First-principles data

HSE06 run on pyrophanite (MnTiO3) in R-3, temperature: 300 finished: relative contribution of four-phonon processes to the scattering of heat-carrying modes at 300 K, from the Boltzmann transport equation with HSE06 = 7.8 %, thermal-conductivity-weighted median phonon mean free path at 300 K from HSE06 BTE calculations = 38.9 nm